Calculated properties

Within r²SCAN+D3(BJ), TiPtSSe₃ [#6] is found to have a minimum first-shell distance around Ti of 2.293 Å and a longest Ti bond length in the first coordination shell of 2.663 Å.